Calculated properties

formula  space group  functional  result
orthorhombic Rb2Li5B7O14  Ama2  r2SCAN  refractive index n_a (E ∥ a) 1.550; refractive index for light polarized along the b axis 1.567; n (E ∥ c) 1.573
monoclinic BaAg2SnSe2S2  C2  r²SCAN and r²SCAN+rVV10  index of refraction (polarization at polar angle 51° from z, azimuth 0° from x) 2.431; refractive index for light polarized along the b axis 2.607; n (E ∥ c) 2.695
BaZnSnF6  P3  r2SCAN  ordinary refractive index 1.701; n (E ∥ c) 1.624
BeSnAsP  I212121  r2SCAN  refractive index n_a (E ∥ a) 3.304; refractive index for light polarized along the b axis 3.292; n (E ∥ c) 3.186